DFT results

| Compound | Symmetry | Theory | ε1 at 633 nm | Im(ε) at 633 nm |
|---|---|---|---|---|
| YMnGe | P4/nmm, #129 | r2SCAN | 5.9 | 23 |
| V5Cr4Ir | P4/mmm | r2SCAN | 15 | 31 |
| Nd2MgGe2 | P4/mbm, #127 | r2SCAN | 12 | 18 |
| Ti4CuGa | Cmmm | r2SCAN | -0.24 | 26 |
| MoFe2 Laves phase | P6_3/mmc, #194 | r2SCAN | 3.8 | 39 |
| KSn2P2 | R-3m, #166 | r2SCAN+rVV10 | 12 | 4.6 |
| CsCl-type TmMg | - | r2SCAN | -4.4 | 17 |
| SrCaCu2Zn2 | P-3m1, #164 | r2SCAN | -12 | 8.3 |
| NiPt3Cu12 | P4/mmm, #123 | r2SCAN | -11 | 18 |
| Ru5Rh7 | Cmmm, #65 | r2SCAN | -37 | 41 |
| Pd2Zn3 | R-3m, #166 | r2SCAN | -11 | 14 |
| CuZn | Pnma | r2SCAN | -18 | 4.9 |
| SrPt2SbAs | P4/nmm | r2SCAN | -5.5 | 11 |
| NbFeRh6 | P4/mmm, #123 | r2SCAN | -5.1 | 48 |
| Hf3Cu4Ga4 | Immm | r2SCAN | 2.2 | 20 |
| ZrZn11Al | C2/m, #12 | r2SCAN | 10 | 36 |
| Zr2GaGe3 | Amm2, #38 | r2SCAN | 12 | 24 |
| La3Ag2Al4 | C2/m, #12 | r2SCAN | -2.5 | 23 |
| Sr2Zn3Sn | Fmmm | r2SCAN | -9.4 | 12 |
| Hf3Ru2Au | P4/mmm, #123 | r2SCAN | -0.15 | 17 |
| Y2RhPt3In2 | P3m1 | r2SCAN | -3.9 | 16 |
| CaScPt2Zn | I-4m2, #119 | r2SCAN | 0.55 | 10 |
| SrZnAl2 | Cmcm, #63 | r2SCAN | 0.48 | 26 |
| MgZnAl2 | I4/mmm, #139 | r2SCAN | -39 | 44 |